The (0001) surface of ZnPdF6 (R-3) (top layer half a plane of Zn, then 3 F, from the bulk band edges) was studied in HSE, where its surface electron affinity equals 7.73 eV.
ScZr6N8 (Fm-3m) was studied in r²SCAN, where its shear modulus equals 170 GPa and its Young's modulus equals 412 GPa.
Y4RuSe3 (Cmmm) was studied in r²SCAN, where its unscreened plasma energy of free electrons equals 2.96 eV, its least unscreened plasma energy over polarisations equals 2.01 eV, its lowest plasmon equals 11.58 eV, its sunlight absorbed by an opaque piece equals 63 %, its daylight through a 10 nm film equals 38 % and its width of hyperbolic range equals 0.14 eV.
Within r²SCAN+rVV10, amorphous Al42Y32Hf26 oxynitride with 35% N (remark: a learned potential made the glass) is found to have a mean Born charge (Al) of 2.70 e, a mean Born charge (Hf) of 4.40 e, a mean Born charge (N) of -2.78 e, a mean Born charge (O) of -2.35 e and a mean Born charge (Y) of 3.75 e.
Within r²SCAN, V4WRu3 (Pmmm) is found to have a nearest neighbours (V–Ru) of 2.57 Å and a nearest neighbours (V–W) of 2.60 Å.
Within PET-OMat-S (machine-learned potential), HfScCu (P4/mmm) is found to have a shear modulus (Hill average) of 34.24 GPa, a Young's modulus (Hill average) of 90.99 GPa, an elastic constant C11 of 122.9 GPa, an elastic constant C12 of 63.67 GPa, an elastic constant C13 of 76.00 GPa and an elastic constant C33 of 119.2 GPa.
Pt2FeGa (P4/mmm) was studied in r²SCAN, where its absorption of a small sphere in water (400 to 700 nm) equals 12 μm²/μm³ and its absorption of a small sphere in water (700 to 1350 nm) equals 5.2 μm²/μm³.
Within r²SCAN, NbPtGa (F-43m) (remark: signs depend on the cell's orientation) is found to have a second-harmonic coefficient (d14) of 317 pm/V.
Ir2PtNi (I-4m2) (at the lattice parameters of Ir2CoNi) was studied in r²SCAN, where its lowest optical phonon at the zone centre (negative if imaginary) equals 163.4 cm⁻¹.
Within r²SCAN, SrMg22Ga6 (Fm-3m) is found to have a mean Bader basin volume (Sr) of 20.6 Å³, a mean Bader basin volume (Mg) of 13.6 Å³ and a mean Bader basin volume (Ga) of 52.8 Å³.
MnFeSe2 (P-4m2) (uniaxial strain ε = +3% along [001]) was studied in r²SCAN+D3(BJ), where its lattice constant a equals 3.543 Å, its lattice constant c equals 6.030 Å, its density equals 5.896 g/cm³, its mean distance to the nearest neighbour equals 2.401 Å, its shortest distance from Mn to its first shell of neighbours equals 2.401 Å and its longest distance from Mn to its first shell of neighbours equals 2.505 Å.
Within r²SCAN + spin-orbit coupling, Li2PaTaO6 (P21/c) is found to have a valence spin splitting of 0.00 meV, a valence spin splitting coefficient α of 0.00 eV Å, a conduction spin splitting of 0.00 meV and a conduction spin splitting coefficient α of 0.00 eV Å.
MnAu2Zn5 (I4/mmm) was studied in r²SCAN, where its nearest neighbours (Au–Zn) equals 2.64 Å, its nearest neighbours (Mn–Zn) equals 2.68 Å and its nearest neighbours (Zn–Zn) equals 2.68 Å.
Ba3Ga3Ge2SbO14 (P321) was studied in GGA-PBEsol, where its lowest optical phonon at the zone centre (negative if imaginary) equals 71.54 cm⁻¹, its mean electronic relative permittivity equals 3.642, its long-wavelength refractive index (mean over directions) equals 1.908 and its birefringence (extraordinary less ordinary index) equals 0.014.
ZrTi2Ni4As4 (Pm) was studied in r²SCAN + spin-orbit coupling (remark: The undoped crystal's own electrons and holes change the coefficient by 10 μV/K or more up to 10²¹ per cm³ at 300 K, up to 10²¹ at 600 K and up to 10²¹ at 900 K, and the second set's often at heavier doping and lower temperature too. Those values, of which some even have their sign reversed, hang on the overlap, and on giving electrons and holes the same relaxation time. r2SCAN can close a real gap. HSE06 gives these bands no gap), where its undoped Seebeck coefficient (third, 300 K) equals -22 μV/K, its undoped Seebeck coefficient (third, 600 K) equals -34 μV/K and its undoped Seebeck coefficient (third, 900 K) equals -40 μV/K.
Within r²SCAN+SOC, SrPtZn2 (R-3m) (remark: doubtful: it includes the strain energy of another functional's geometry) is found to have an energy of formation of -0.59 eV/atom.